First-principles data

- monoclinic PdSnSe4 (palladium tin selenide) in P2/m: r2SCAN+rVV10 band centre from the Fermi level (filled shells, Se 4p) -3.12 eV
- monoclinic La6Sb3P2Te in C2/m: r2SCAN+rVV10 band centre from the Fermi level (filled shells, Te 5p) -3.66 eV
- monoclinic Cu3In2Cr4Se12 (copper indium chromium selenide) in C2/m: r²SCAN band centre from the Fermi level (filled shells, Cr 3d) -2.05 eV, electrons per atom (filled shells, Se 4p) 4.6, band centre from the Fermi level (filled shells, Se 4p) -2.82 eV
- monoclinic Ca2HfTaAs4 (calcium hafnium tantalum arsenide) in P2/m: r²SCAN band centre from the Fermi level (filled shells, As 4p) -3.14 eV
- trigonal Cs3CeCu2Br9 (cesium cerium copper bromide) in P-3m1: r2SCAN+rVV10 band centre from the Fermi level (filled shells, Cu 3d) -1.65 eV, electrons per atom (filled shells, Br 4p) 5.5, band centre from the Fermi level (filled shells, Br 4p) -2.84 eV
- trigonal YbZn2Sb2 (ytterbium zinc antimonide) in P-3m1: r2SCAN+rVV10 band centre from the Fermi level (filled shells, Sb 5s) -10.21 eV, electrons per atom (filled shells, Sb 5p) 4.3, band centre from the Fermi level (filled shells, Sb 5p) -3.31 eV
- tetragonal YMnNiC2 (yttrium manganese nickel carbide) in I-4m2: r²SCAN band centre from the Fermi level (filled shells, C 2p) -4.68 eV
- orthorhombic SnTe2 (tin telluride) in Pbca: r2SCAN+rVV10 band centre from the Fermi level (filled shells, Te 5p) -3.60 eV
- tetragonal YbCuSb2 (ytterbium copper antimonide) in P4/nmm: r²SCAN band centre from the Fermi level (filled shells, Sb 5s) -9.43 eV, electrons per atom (filled shells, Sb 5p) 3.5, band centre from the Fermi level (filled shells, Sb 5p) -2.99 eV
- Y3CAs in Cmcm: r²SCAN band centre from the Fermi level (filled shells, As 4p) -3.04 eV